Calculated properties

[r2SCAN+rVV10] tin(II) oxide carbodiimide (Sn₂O(CN₂)) (space group Pccn), (111) face (remark: about 0.3 eV more on a face of like energy): surface semi-local DFT electron affinity (EA) = 3.48 eV, surface semilocal ionization energy = 4.78 eV